DFT results

Compound  Symmetry  Theory  one-shot GW bandgap correction ΔE_g on top of HSE06 [eV]
ZnInSbTe  R3m  derived from G0W0 from HSE06  0.27